Calculations on a neutral vacant Zr site (Va(Zr)) in Zr2InC MAX phase (at the Zr-rich extreme) with r²SCAN yield a ΔEf without atomic relaxation of 5.89 eV and a ΔM_net of 0.0 μB.
Calculations on LiGaSi2O6 (C2/c) with r²SCAN yield a formation energy of -2.71 eV/atom.
Calculations on the Al0.3125Ga0.6875As0.5625Sb0.4375/Al0.4375Ga0.5625As0.5625Sb0.4375 heterojunction on InP(001) with HSE06+SOC yield a conduction-band offset (Al0.4375Ga0.5625As0.5625Sb0.4375 minus Al0.3125Ga0.6875As0.5625Sb0.4375) of 0.104 eV, a valence-band offset (Al0.3125Ga0.6875As0.5625Sb0.4375 minus Al0.4375Ga0.5625As0.5625Sb0.4375) of 0.056 eV, a computed band gap of Al0.3125Ga0.6875As0.5625Sb0.4375 of 1.130 eV and a computed band gap of Al0.4375Ga0.5625As0.5625Sb0.4375 of 1.291 eV.
Calculations on half-Heusler TmNiBi with r²SCAN yield an electron occupation of the 6p subshell per bismuth atom of 3.7 and a barycentre of the filled part of the Bi 6p band referenced to the valence band edge Ev of -3.48 eV.
With r²SCAN+rVV10, we obtain for Cs2AgI (Cmcm, orthorhombic) a mean atoms-in-molecules (AIM) charge on Cs of 0.74 e, a mean atoms-in-molecules (AIM) charge on Ag of -0.67 e and a mean atoms-in-molecules (AIM) charge on I of -0.81 e.
Calculations on Zn2Cr3O8 (P63mc) with r²SCAN+U yield a μ_0M_s of 0.52 T.
With r²SCAN+rVV10 and r²SCAN, we obtain for ZnGaAlTe4 (I-4, tetragonal) a largest longitudinal component of the piezoelectric stress tensor in any direction of 0.07 C m⁻², a highest longitudinal piezoelectric charge constant d of 1.1 pC/N, a maximum piezoelectric strain constant in shear of 2.2 pC/N, an absolute value of the hydrostatic piezoelectric modulus dh of 0.0 pC/N, a piezoelectric voltage constant g33 maximized over crystal orientation of 11.8 mV m/N and a maximum k_t² of 0.1 %.
Calculations on a random solid solution of GdV0.5Ga0.5O3 (Pnma, orthorhombic) with r²SCAN+U yield an enthalpy of mixing of 1.3 meV atom⁻¹, a regular-solution coefficient of the mixing energy of 0.026 eV per shared site, a spin magnetisation per atom of 1.20 μB/atom, a density of 7.76 g/cm^3 and a volume expansion relative to Vegard's rule of -0.1 %.
Calculations on Hf3S3Se2Te (R3, rhombohedral) with DD-RSH-CAM yield a computed VBM–CBM gap of 1.10 eV.
Calculations on In2Cr3F8 (P-1) with r²SCAN+U+rVV10 yield a normalized volume derivative of the magnetic moment, (V/M)(dM/dV) of 0.10 and a bulk modulus B of 15.3 GPa.
With r²SCAN+rVV10 with HSE06 band edges, we obtain for a vacant C site (Va(C)) in C8H8O2 (P2_1/c, monoclinic) (defect on 4e at 0.16, 0.02, 0.38, at the chemical potentials of the phases the host would decompose to) an E_form (EF at midgap) of 0.66 eV.
With r²SCAN+U, we obtain for RaCo2(PO4)2 (R-3) a hole effective density of states (Nv) at 300 K of 6.8e+20 per cm³, a VB1–VB2 splitting in the spin channel of the VBM of 0.51 eV and a separation of the valence-band edges of the two spin channels of 0.34 eV.
With PBEsol, we obtain for LiLa2NbO6 (P21/c) (-1% biaxial strain in the (001) plane) a computed VBM–CBM gap of 3.49 eV.
Calculations on La3RuSn (Pm-3m, cubic) (pressure: 1 GPa) with HSE06 yield an average volume per atom of 31.5 Å^3/atom.
With r²SCAN, we obtain for BaPtGa4 (Pmma, orthorhombic) a R(450 nm) of 56 %, a R(550 nm) of 54 %, a R(633 nm) of 54 % and a R(650 nm) of 55 %.
With PBEsol, we obtain for Sr2NbO4 (I4/mmm) (remark: the magnetic order is undecided) a magnetic moment per atom of 0.00 μB/atom.
Calculations on Y5RuAg2 (Pbam, orthorhombic) with r²SCAN yield a wavelength at the reflectance minimum of 440 nm and a reflectance at the local minimum of the reflection spectrum of 44 %.
With LDA, we obtain for ZrCuGaAl (Pmmm, orthorhombic) a density of states within about 0.2 eV of the Fermi energy of 0.363 states/eV per atom and an average Fermi velocity of 5.700 10⁵ m/s.
Calculations on HfNb2Mn3 (P4/mmm, tetragonal) with r²SCAN yield a magnetic moment per atom of 0.06 μB/atom.
Calculations on YCuO3 (Pnma, orthorhombic) with r²SCAN yield an average LO phonon energy of 50 meV.
Calculations on Pd9Ni2Au (P4/mmm, tetragonal) with PBEsol yield an average volume per atom of 14.1 Å^3/atom.
With SCAN+rVV10, we obtain for PdCuGa2 (P4/mmm, tetragonal) a density of states within about 0.2 eV of the Fermi energy of 0.207 states/eV per atom and an average Fermi velocity of 11.41 10⁵ m/s.
With r²SCAN+rVV10 with HSE06 band edges, we obtain for cubic C(110) on LaYO3(001) a valence-band offset (C minus LaYO3) of 1.71 eV and a conduction-band offset (C minus LaYO3) of 0.66 eV.
With r²SCAN, we obtain for Sc3InSe6 (R3, rhombohedral) a formation energy of -1.59 eV/atom.